Simulation summary

- Mn₂PtAl₃ (#47), spins 90° spiral: LDA density of states within about 0.4 eV of the Fermi level 0.637 states/eV per atom, largest spin moment on one atom 1.642 μB
- Ba₆Ga₅O (#167), neutral Ba vacancy defect, 24-atom cell: r2SCAN+SOC (remark: doubtful: the average over energy may be far from the value at the Fermi level itself, and can even change the other way) density of states within about 0.4 eV of the Fermi level 0.425 states/eV per atom
- TiNi4Au (F-43m), neutral Ni-on-Ti antisite, 24-atom cell: r2SCAN density of states within about 0.4 eV of the Fermi level 0.858 states/eV per atom, spin polarisation near the Fermi level -36.16 %, net spin moment of the cell 5.849 μB, largest spin moment on one atom 0.864 μB
- CaYAuAg (#216), neutral Ca vacancy defect, 32-atom cell: r2SCAN density of states within about 0.4 eV of the Fermi level 0.664 states/eV per atom
- Ti2PtSiGe (Pmc21): PBEsol density of states within about 0.4 eV of the Fermi level 0.643 states/eV per atom
- AsS (Cmc21), at 4.5 GPa: rSCAN density of states within about 0.4 eV of the Fermi level 0.326 states/eV per atom
- BaHfAu₂Ga₂ (#38): BEEF-vdW density of states within about 0.4 eV of the Fermi level 0.487 states/eV per atom
- CuO (#154): MVS density of states within about 0.4 eV of the Fermi level 0.713 states/eV per atom
- LaYIn6 (P4/mmm), Zn substituting for In (next to 8 In, 2 La and 2 Y), 1 in 24: LDA density of states within about 0.4 eV of the Fermi level 0.456 states/eV per atom
- PuPt₂ (#227): rVV10 density of states within about 0.4 eV of the Fermi level 2.115 states/eV per atom, spin polarisation near the Fermi level 78.10 %, largest spin moment on one atom 4.990 μB
- alpha-Pt₂Si: WC (remark: doubtful) density of states within about 0.4 eV of the Fermi level 0.276 states/eV per atom
- Mn2Ru5RhGa4 (Cm), +3% biaxial strain in the (010) plane: PBEsol (remark: not the ground state) density of states within about 0.4 eV of the Fermi level 0.657 states/eV per atom, spin polarisation near the Fermi level 27.37 %, largest spin moment on one atom 2.853 μB, energy relative to the unstrained cell 25.52 meV/atom, mean in-plane stress, positive in tension 10.07 GPa
- Sr2LaCu9 (C2/m): HSE03 density of states within about 0.4 eV of the Fermi level 0.440 states/eV per atom
- β-brass (ZnCu) (Pm-3m): LDA density of states within about 0.4 eV of the Fermi level 0.233 states/eV per atom
- Sn2Ge3 (C2/m): LDA density of states within about 0.4 eV of the Fermi level 0.079 states/eV per atom
- L10 IrMn: SCAN density of states within about 0.4 eV of the Fermi level 1.099 states/eV per atom, largest spin moment on one atom 3.268 μB
- SnSiCo6Ge4 (P6/mmm): r2SCAN (remark: doubtful) density of states within about 0.4 eV of the Fermi level 0.432 states/eV per atom
- La6As2P3Se (P-1), Sn substituting for As, 1 in 6: r2SCAN (remark: doubtful: the average over energy may be far from the value at the Fermi level itself, and can even change the other way) density of states within about 0.4 eV of the Fermi level 0.208 states/eV per atom
- MnSn4 (Fmmm): optB86b-vdW density of states within about 0.4 eV of the Fermi level 0.604 states/eV per atom, largest spin moment on one atom 2.412 μB
- MgCu₂Zn₁₀ (#2), neutral Zn vacancy defect (14-fold site), 26-atom cell: OFR2 density of states within about 0.4 eV of the Fermi level 0.284 states/eV per atom
- Au5Ag4Zn4 (P-1), neutral Ag-on-Au antisite (next to 3 Ag, 4 Au and 5 Zn), 26-atom cell: HSE06 (remark: doubtful) density of states within about 0.4 eV of the Fermi level 0.270 states/eV per atom
- Mn2AlB2 MAB phase (Cmmm), Pd substituting for Mn, 1 in 10: PBEsol density of states within about 0.4 eV of the Fermi level 0.588 states/eV per atom, spin polarisation near the Fermi level 7.67 %, net spin moment of the cell 2.279 μB, largest spin moment on one atom 0.636 μB
- Mn₂Co₄AlGe (#123), 1 + 1 superlattice: MGGAC density of states within about 0.4 eV of the Fermi level 0.518 states/eV per atom, spin polarisation near the Fermi level 35.28 %, largest spin moment on one atom 3.184 μB
- Ir₄InSe₈ (#119), substitutional Ru impurity at the Ir site, 1 in 8: PBEsol density of states within about 0.4 eV of the Fermi level 0.315 states/eV per atom
- NiPdO₂ (#98): r2SCAN density of states within about 0.4 eV of the Fermi level 0.366 states/eV per atom, shear modulus (Hill average) 48.27 GPa, Young's modulus (Hill average) 133.8 GPa, highest zone-centre vibration of the computed cell 648.6 cm⁻¹, energy of mixing from PdO and NiO in the P42/mmc structure 25.62 meV/atom, Poisson's ratio (Hill average) 0.386
- MgZrIrCo (#216), substitutional Ni impurity at the Co site, 1 in 8: PBEsol density of states within about 0.4 eV of the Fermi level 0.478 states/eV per atom, spin polarisation near the Fermi level 3.25 %, largest spin moment on one atom 0.213 μB
- Ca₂IrPt₃Al₄ (#21), substitutional Sn impurity at the Al site (site 1 of 3), 1 in 12: LDA density of states within about 0.4 eV of the Fermi level 0.423 states/eV per atom
- SrNi₄Sn₂ (#140): HSE06 density of states within about 0.4 eV of the Fermi level 0.450 states/eV per atom
- Ca₂CuO₃ (#71): r2SCAN-L density of states within about 0.4 eV of the Fermi level 0.130 states/eV per atom
- CaIrAl₄Si₂ (#123), substitutional Sr impurity at the Ca site, 1 in 4: HSE06 density of states within about 0.4 eV of the Fermi level 0.173 states/eV per atom
- ScHf3Co8 (R3m): PBEsol density of states within about 0.4 eV of the Fermi level 1.287 states/eV per atom
- Rh₄SiP (#166), substitutional S impurity at the P site, 1 in 4: HSE06 density of states within about 0.4 eV of the Fermi level 0.335 states/eV per atom